Simulation summary

[PBEsol+DMFT] TiWNbC3 (P3m1, trigonal): linear specific heat coefficient γ = 5.334 mJ/(mol K²)
[r2SCAN] NpNiAsN (P4/nmm): energy above the ground-state hull = 0.0 meV/atom, atomization energy per atom = 5.24 eV per atom, electronic density of states at the Fermi level N(EF) = 0.68 per eV per atom, bare electronic specific heat coefficient γ = 6.44 mJ/(mol K²), ρ = 10.3 g cm⁻³, DFT+SOC formation energy = -1.082 eV per atom
[r2SCAN] TiRuRhAl (P4mm, tetragonal): entropy S at T = 298.15 K = 101.28 J/(mol K)
[PBEsol+DMFT] InZrPd2 (P4/mmm, tetragonal): linear specific heat coefficient γ = 5.908 mJ/(mol K²)